DFT results

- tetragonal USbSe [P4/nmm]: r2SCAN calculated band gap 0.00 eV
- rhombohedral Ti₃Mo₃Ga₂ [R32]: r2SCAN calculated band gap 0.00 eV
- cubic ordered CdTe₀.₇₅Se₀.₂₅ [P4̄3m], Hᵢ defect, defect formation energy minimized over growth conditions: r2SCAN+rVV10 with HSE06 band edges formation energy with Fermi level in mid gap 1.52 eV
- trigonal Nb₃Al₃Si₂C₄ [P3̄m1]: r2SCAN energy of formation -0.20 eV per atom